Simulation summary

CoMnS2 (No. 115); r2SCAN+rVV10; layer work function: 5.25 eV; layer net moment: 2 μB per formula unit; layer thickness between outermost nuclei: 2.52 Å; layer strain when freed: -1.5 %; layer spacing in the crystal: 4.79 Å; shortest contact between layers: 3.65 Å
TiSeS (No. 11); r2SCAN+rVV10; layer work function: 5.65 eV; layer thickness between outermost nuclei: 3.10 Å; layer strain when freed: 0.0 %; layer spacing in the crystal: 5.97 Å; shortest contact between layers: 3.55 Å